First-principles data

[r2SCAN+rVV10] Sr₈Sb₅Te [I4̄, No. 82]: electric field gradient Vzz at Te = 5.05 ×10²¹ V/m², EFG asymmetry parameter η at the Te site = 0.00